Simulation summary

Calculations on distrontium copper trioxide [Immm, orthorhombic] (+2% (010) biaxial strain, out-of-plane dimension fixed) with PET-OMAD-S (machine-learned potential) (remark: without LO-TO splitting) yield a highest optical phonon frequency at Γ of 521 1/cm.

With GFN1-xTB (tight binding), we obtain for Ga3AlPAs3 [Pmm2, orthorhombic] ((001) in-plane biaxial strain of +1%) an elastic strain energy of 1.189 meV per atom and an average of the two in-plane principal stresses (tension taken as positive) of 0.824 GPa.

With r2SCAN, we obtain for Zn2InRuO6 (zinc indium ruthenium oxide) [C2/c, monoclinic] a ΔE_f of -1.47 eV/atom.

With r2SCAN, we obtain for La3CS2 [C2/c, monoclinic] an imaginary part of the interband dielectric function at 3 eV of 4.0 and an imaginary part of the interband dielectric function at 5 eV of 5.4.

With r2SCAN+U, we obtain for bismuth cobaltate [R-3, rhombohedral] a volume per atom of 14.8 Å^3/atom.

With r2SCAN, we obtain for Al2TaO5 [P21/c] a net magnetic moment μ of 0.00 μ_B/atom.

With RPA+ on r2SCAN's orbitals, we obtain for P migration by the interstitial mechanism in AlAs (zinc-blende, charge -1) an E_m (3D) of 1.02 eV.

With r2SCAN+rVV10, we obtain for Cs2OsS4 (cesium osmium sulfide) [P21/m, monoclinic] a convex hull distance ΔE_hull of 89 meV per atom, a cohesive energy E_c of 4.01 eV/atom, a mass density of 4.25 g/cm^3 and a formation enthalpy with spin-orbit coupling of -0.800 eV/atom.

Calculations on the point defect Bi_{Te} in ordered Cd0.75Hg0.25Te [I-42m, tetragonal] (substituted fraction x = 1/16) with PBEsol (remark: doubtful) yield a net spin magnetic moment per cell of 0.255 Bohr magnetons and a highest spin magnetic moment among all atomic sites of 0.057 Bohr magnetons.

Calculations on Rb2Pd3PtO6 [R-3m] with HSE06 yield a calculated bandgap energy of 2.70 eV.

Calculations on SnHf2S2Se4 [C2, monoclinic] with rVV10 yield a minimum optical phonon frequency ω_min at the Γ point (imaginary modes negative) of 35.73 1/cm.

Calculations on amorphous Hf50W27La23 oxide with r2SCAN+rVV10 (remark: a learned potential made the glass) yield a harmonic phonon specific heat at 500 K of 0.341 kJ/(kg K) and a harmonic phonon specific heat at 600 K of 0.353 kJ/(kg K).

With r2SCAN+rVV10, we obtain for P21/m MoTe2(001) on C2/m NbSb2(10-1) an ideal work of separation of 0.336 J m-2, a shortest interatomic distance across the interface of 3.02 angstrom and a contact potential difference Φ(MoTe2) − Φ(NbSb2) of -0.146 eV.

With isotropic Eliashberg theory in r2SCAN, we obtain for intermetallic Zr2Nb2In [P4/nmm, tetragonal] a r2SCAN superconducting transition temperature from isotropic Eliashberg theory of 10.0 K.

With r2SCAN, we obtain for intermetallic Ga2Al5 [C2/c, monoclinic] an average Bader volume per Ga atom of 19.6 Å^3 and an average Bader volume per Al atom of 15.3 Å^3.

With r2SCAN+rVV10, we obtain for a (001)-oriented AgCuZnGeTe4 surface [I-4, tetragonal] (outermost layer half a layer of AgCu, subsurface 2 Te) an electron work function of 4.50 eV.

Calculations on intermetallic W5TaAl2 [P-4m2, tetragonal] with r2SCAN yield a ΔE_f of -0.13 eV/atom.

Calculations on Hf2TaVGe2 [Immm] with r2SCAN yield a CIE L* of 78, an a* (CIELAB colour) of 0.00, a CIE 1976 b* coordinate of 5 and a colour coordinate C* (CIELAB) of 5.

With r2SCAN + SOC, we obtain for electrons in Ti2Pt2GaSb [I-42d] (remark: The undoped crystal's own electrons and holes change the coefficient by 10 μV/K or more up to 10¹⁹ per cm³ at 900 K, and the second set's often at heavier doping and lower temperature too. Those values hang on the gap, and on giving electrons and holes the same relaxation time. HSE06 gives these bands a gap of 1.34 eV) a thermopower S with 1e+18 carriers/cm³ at 900 K of -166 uV/K, a thermopower S with 1e+19 carriers/cm³ at 900 K of -457 uV/K, a thermopower S with 1e+20 carriers/cm³ at 900 K of -345 uV/K and a thermopower S with 1e+21 carriers/cm³ at 900 K of -170 uV/K.

Calculations on intermetallic Fe2In3 [P-3m1, trigonal] with r2SCAN yield a density of states within about 0.2 eV of the Fermi energy of 0.327 states/eV per atom, a degree of spin polarisation around E_F of -29.37 % and a highest spin magnetic moment among all atomic sites of 2.707 Bohr magnetons.

With r2SCAN+rVV10, we obtain for LaGaTe2 (lanthanum gallium telluride) [P21/m, monoclinic] a La-projected mean phonon frequency of 103 1/cm, a Ga-projected mean phonon frequency of 101 1/cm and a Te-projected mean phonon frequency of 97 1/cm.

With r2SCAN, we obtain for intermetallic Sc2NbZn [P4/mmm, tetragonal] ((100) in-plane biaxial strain of -2.4%) a minimum optical phonon frequency ω_min at the Γ point (imaginary modes negative) of 129.2 1/cm.

With rVV10, we obtain for NbSiSe [P4/nmm, tetragonal] a minimum optical phonon frequency ω_min at the Γ point (imaginary modes negative) of 87.11 1/cm.

Calculations on Cu on Mg's site in MgZn3Se4 [I-42m] with r2SCAN, against HSE06's band edges yield an acceptor ionisation energy (E_A − E_V) of 1.30 eV and a depth of the defect's deepest level from the nearer band edge of 1.30 eV.

With HSE06, we obtain for Ba4Zr3O10 (barium zirconium oxide) [I4/mmm, tetragonal] a calculated direct band gap of 4.903 eV.

Calculations on intermetallic TiNi2Pt2 [P2/m, monoclinic] (m/n superlattice, m = 1, n = 1) with LDA (remark: doubtful: it includes the strain energy of another functional's geometry) yield a ΔE_f of -0.22 eV/atom.

With r2SCAN, we obtain for Sc3IrO (scandium iridium oxide) [Cmcm, orthorhombic] a volume per atom of 16.1 Å^3/atom.

Calculations on Nb2VSe2S4 [P3m1, trigonal] with r2SCAN+rVV10 yield a ρλ along the worst axis of 645 ×10⁻¹⁶ Ω m² and a transport spin polarization P_t of 25 %.

Calculations on CeNi12B6 (cerium nickel boride) [Cmc21, orthorhombic] with r2SCAN yield a minimum nickel–boron bond distance d_min of 1.98 angstrom and a minimum cerium–nickel bond distance d_min of 3.03 angstrom.

With r2SCAN, we obtain for ordered Sc2Mg0.5Zn2.5 [P4/mmm, tetragonal] a ρλ along the worst axis of 20.6 ×10⁻¹⁶ Ω m².

With r2SCAN, we obtain for Ba2GeO3 [Pnma] a ΔE_f of -2.46 eV/atom.

With PBEsol, we obtain for intermetallic Ti2RhAl5 [C2/m, monoclinic] a density of states within about 0.2 eV of the Fermi energy of 0.588 states/eV per atom, a VRH shear modulus G of 59.58 GPa, a Young's modulus E in the Hill approximation of 154.6 GPa, a polycrystalline Poisson's ratio ν (Hill average) of 0.298, a speed of sound (longitudinal, polycrystalline) of 6.747 km/s and a shear sound speed (polycrystalline) of 3.621 km/s.